Task: estimate the r2SCAN with HSE06 band edges result for a Ti₃SiC₂ contact on GaSb(100) (remark: this method failed a lab check: a barrier's change between two contacts on one III–V crystal; this method failed a lab check: a barrier's change between two nitrides or other such compounds on Si or Ge).
Answer: E_c − E_F at the interface 0.31 eV and E_F − E_v at the interface 0.22 eV

Q: What does r2SCAN with HSE06's shift give for amorphous Ge42Sb19Se39 (remark: a learned potential made the glass)?
A: The refractive index at 1550 nm is 4.164.